DFT results

Mg4SSe3 (space group R3m, rhombohedral); GW (G₀W₀@r²SCAN); computed least direct gap 4.69 eV; quasiparticle weight at valence top 0.79; quasiparticle weight at conduction bottom 0.83; computed band gap with spin-orbit coupling 4.57 eV; computed least direct gap with spin-orbit coupling 4.57 eV
Ga6Rh7Zr4 (space group Im-3m, cubic); r²SCAN; elastic constant (C11) 252 GPa; elastic constant (C12) 135 GPa; elastic constant (C44) 86.0 GPa
BFrH4 (space group F-43m, cubic); r²SCAN shifted to the HSE06 gap; refractive index at long wavelengths 1.55; electronic permittivity 2.39; refractive index at 589 nm 1.56; Abbe number 50; onset of direct absorption at 1 per μm 6.88 eV; computed onset above band gap 0.09 eV
CmBr2F (space group R3m, rhombohedral); r²SCAN+rVV10; energy above hull 0.0 meV/atom; cohesive energy 4.82 eV/atom; density 7.01 g/cm³; net moment 7 μB per formula unit; formation energy with spin-orbit coupling -2.799 eV/atom
CaFe3O13P3 (space group P21/m, monoclinic); r²SCAN+U; elastic constant (C44) 34.4 GPa; elastic constant (C55) 42.2 GPa; elastic constant (C66) 56.7 GPa; elastic constant (C15) -8.0 GPa; elastic constant (C25) -4.3 GPa; elastic constant (C35) 3.9 GPa
dibismuth trimolybdenum dodecaoxide (space group P21/c, monoclinic), electrons as charge carriers; r²SCAN with spin–orbit coupling; highest power factor over relaxation time (300 K) 6.1 ×10¹⁰ W/(m K² s); highest power factor over relaxation time (600 K) 10 ×10¹⁰ W/(m K² s); highest power factor over relaxation time (900 K) 11 ×10¹⁰ W/(m K² s)
AlAsGaSb (space group Pmc21, orthorhombic), +0.5% (100) biaxial strain; SCAN0; computed smallest direct gap 1.627 eV; energy relative to the unstrained cell 0.339 meV/atom; mean in-plane stress, positive in tension 0.727 GPa
CoMn2O24P6V3 (space group P1, triclinic); r²SCAN+U shifted to the HSE06 gap; refractive index at long wavelengths 1.99; electronic permittivity 3.96; refractive index at 589 nm 2.11; birefringence at long wavelengths 0.081; birefringence at 589 nm 0.211; onset of direct absorption at 1 per μm 1.38 eV